Formula & Symmetry & Method & Cell volume (18 atoms) [Å³] \\
\hline
La2ThH6 & I4/mmm & r²SCAN & 262.3 \\